Calculated properties

At the PBEsol level, Ni2GeSi in P2_1, no. 4 shows a conventional cell volume of 95.41 Å³, a number of formula units Z of 2 and a volume per atom of 11.93 Å³. According to r²SCAN, LaCuNb2O7 in I-4m2, no. 119 has a conventional cell volume of 289.5 Å³ and a number of atoms in the cell of 22. According to PET-MAD-S 1.6 (machine-learned potential), rhombohedral Sb in R-3m has a volume of the unit cell (hexagonal axes, 6 atoms) of 190.0 Å³ and a volume per atom of 31.67 Å³. At the HSE06 level, Ta2W2Co in I4/mmm, no. 139 (remark: not the ground state) shows a unit cell volume (Z = 2) of 159.0 Å³. At the HISS level, SnSe2 in P2_1, no. 4 shows a unit cell volume of 404.3 Å³ and a number of formula units Z of 4. According to PBEsol, HgCdSeTe in Pmm2, no. 25 has a cell volume of 125.8 Å³ and a number of atoms in the cell of 4. At the r2SCAN+D3(BJ) level, C16H10ZnN4O2 in P-1, no. 2 (remark: doubtful: it relaxed to a cell whose proportions differ from the given one's by over 8%) shows a volume of the unit cell (Z = 1) of 320.4 Å³. At the GAM level, SrPb4SeS4 in Imm2 shows a unit cell volume (20 atoms) of 588.5 Å³. According to HSE06, Ga7BN8 in Cm, no. 8 has a cell volume V of 338.6 Å³ and a number of atoms in the cell of 32. At the optB88-vdW level, cubic perovskite SrTiO3 shows a volume of the conventional unit cell of 60.51 Å³ and a number of atoms in the cell of 5. At the PBE level, Pd3Ag3Sn2 in Pmm2 shows a unit-cell volume (Z = 1) of 144.2 Å³. At the PET-OMat-S (machine-learned potential) level, NbMo4Si in Amm2 shows a unit cell volume of 187.4 Å³ and a number of atoms in the cell of 12. According to PBE, LiCoP in P4/nmm, no. 129 has a unit cell volume of 78.84 Å³ and a number of atoms in the cell of 6. At the r2SCAN+SOC level, TiIrRhCd in F-43m, no. 216 shows a volume of the unit cell (16 atoms) of 246.0 Å³. At the r²SCAN level, SrPdCl6 in R-3m, no. 166 shows a unit cell volume (hexagonal axes, 24 atoms) of 660.4 Å³. According to r²SCAN, Ca2CuAu3Sn4 in P-4m2 has a unit cell volume (Z = 1) of 234.8 Å³. At the MACE-MPA-0 (machine-learned potential) level, Ba2GeS4 in Ama2, no. 40 shows a volume of the conventional unit cell of 846.3 Å³ and a number of formula units Z of 4. According to r2SCAN+rVV10, ordered Mg0.5Cd0.5S in Pmc2_1, no. 26 has a cell volume of 189.8 Å³ and a number of atoms in the cell of 8. According to r²SCAN, Lu3Ru2Ge3 in Cmcm, no. 63 has a unit cell volume of 606.1 Å³ and a number of atoms in the cell of 32. At the HSE06+D3 level, CdN3 in P2_1/c, no. 14 shows a volume of the conventional unit cell of 246.9 Å³ and a number of formula units Z of 4. At the MACE-MPA-0 (machine-learned potential) level, Zr2Ni7 in C2/m shows a cell volume V (Z = 2) of 235.2 Å³ and a volume per atom of 13.07 Å³. At the r²SCAN level, Ni8RuSe8 in Fm-3m, no. 225 shows a unit-cell volume (68 atoms) of 1140 Å³ and a volume per atom of 16.76 Å³. At the PBEsol level, YB2C in Pmma, no. 51 shows a unit-cell volume of 87.26 Å³ and a number of formula units Z of 2. At the r²SCAN level, Li2Y14IrO14I7Br12 in P-1, no. 2 shows a unit-cell volume of 1212 Å³, a number of atoms in the cell of 50 and a volume per atom of 24.25 Å³.